Computed values

formula; symmetry; case; theory; remark; result
C; Fd-3m; Na at an interstitial site (Na_i); DFT-HSE06; further charges may be stable; full width at half maximum of the emission band at 300 K for hole capture at charge 0 0.71 eV
YSc2Al; Immm; -; DFT-r2SCAN; -; volume 24 Å3/atom
YTaO4; C2/m; -; DFT-PBEsol; -; ε(0) 22
LaF2I; R-3m; +1.5% biaxial strain in the (0001) plane; PET-OMAD-S+D3(BJ) (machine-learned potential); -; volume 21 Å3/atom
Pmc21 InGaN2(010) [wurtzite (10-10)]/Pmc21 AlGaN2(100) [wurtzite (11-20)] stack; -; -; r2SCAN+rVV10 with HSE06 band edges; -; "valence band step from AlGaN2 to InGaN2 0.43 eV; conduction band step from AlGaN2 to InGaN2 -2.36 eV"
Ti3Pt5; Ibam; -; DFT-r2SCAN; -; "density of states at the Fermi energy including spin-orbit interaction 0.55 per eV per atom; E_coh with spin-orbit coupling 5.96 eV per atom"
Ti4ZnAlN2; P-6m2; -; DFT-r2SCAN; -; "modulus of rigidity (G) 117 GPa; elastic modulus 283 GPa; Poisson coefficient 0.21; density 4.97 g/cm^3; bulk modulus B 161 GPa; universal anisotropy 0.04"
ordered PtS0.5Se0.5; P-4m2; -1% uniaxial strain parallel to [110]; DFT-HSE06; -; "calculated direct band gap 1.470 eV; E_strained − E_unstrained 0.257 meV per atom; uniaxial normal stress (compression negative) -0.400 GPa"
Ca4BiTe2I; I4/mmm; (100) surface, 15.8 Å film; r2SCAN+rVV10; -; surface energy per unit area 0.4 J m⁻²
Cs2ThNi6P6; I4/mmm; -; DFT-r2SCAN; -; "a-axis plasma frequency 4.93 eV; plasma frequency ωp along b 4.93 eV; ħω_p,c 0.37 eV; intermediate plasma frequency ωp normalized to the smallest ωp 13.3"
Ba2IrAuN; P4/mmm; -; r2SCAN+rVV10; -; "unscreened intraband plasma energy 4.54 eV; lowest unscreened intraband plasma energy over electric-field directions 3.59 eV; lowest plasmon frequency 10.92 eV; interband threshold energy Eib 0.65 eV; solar energy absorption of an opaque layer 54 %"
P63mc InN(0001)A on a Fd-3m ZnAl2S4(111) substrate; -; -; r2SCAN+rVV10; -; "ideal work of separation 3.20 J m⁻²; smallest cross-interface atomic separation 1.90 angstrom"
LuPdIn; P-62m; -; DFT-r2SCAN; -; "bandwidth of hyperbolic dispersion 0.00 eV; mean interband ε″ (800–2500 nm) 28"
Li3FeO3; Pnma; -; r2SCAN+U; -; bulk modulus B0 81 GPa
MgBeSe2; P-4m2; -; LAK; doubtful: the cell and its end members may not have kept one structure; E_mix (ref. MgSe and BeSe, both F-43m) 77.80 meV per atom
Ba3CaSbTe2Cl; Immm; -; DFT-PBEsol; -; E_f -1.6 eV per atom
LaAu4Zn2Al; R-3m; -; DFT-r2SCAN; -; "modulus of the zinc nuclear quadrupole coupling e²Qq/h 9.04 MHz; highest NQR transition frequency for Zn 2.71 MHz; zz component of the Al electric-field-gradient tensor in its principal axis system 0.64 ×10²¹ V/m²; asymmetry parameter η of the Al EFG tensor 0.00; modulus of the aluminum nuclear quadrupole coupling e²Qq/h 2.28 MHz; highest NQR transition frequency for Al 0.683 MHz"
(110) Hg7In32IrSe24 surface; P1; -; r2SCAN+rVV10; -; surface energy per unit area 0.5 J m⁻²
ZrCrB4; Cmmm; -; DFT-r2SCAN; metallic, and in good metals electrons carry most of the heat; "K/G 1.10; longitudinal sound velocity vL 9.79 km/s; shear sound velocity 6.27 km/s; Debye-averaged speed of sound 6.89 km/s; Debye temperature 984 K; minimal lattice thermal conductivity (k_min) 2.9 W/(m·K)"
Cu3Cr4O12; Im-3; -; r2SCAN+U; -; E_f -1.5 eV per atom
KAgThCl6; P-31c; -; DFT-HSE06; -; "calculated smallest valence-to-conduction band separation at the same k-point 5.32 eV; bandgap calculated with spin–orbit coupling (SOC) 5.27 eV; calculated direct gap Eg,dir with spin-orbit coupling included 5.29 eV"
BaPtAuAs2; P4/nmm; -; DFT-r2SCAN; -; density of states at the Fermi energy including spin-orbit interaction 0.29 per eV per atom
ScZn3; P63/mmc; -; DFT-r2SCAN; -; "imaginary part of the dielectric constant due to interband transitions at 3 eV 13; imaginary part of the dielectric constant due to interband transitions at 5 eV 10"
Ti5Bi4; I4/m; -; DFT-r2SCAN; -; net spin moment μS from a spin-orbit calculation 5.69 μB per formula unit